First-principles data

We ran PET-OMat-S (machine-learned potential) on MgCdZn3Se5 [R3m] and found that its unit-cell volume (hexagonal axes) is 765.2 Å³ and its number of atoms in the cell is 30. When RbLiZrF6 [P312] is calculated with PBEsol, the unit cell volume is 154.7 Å³ and the number of atoms in the cell is 9.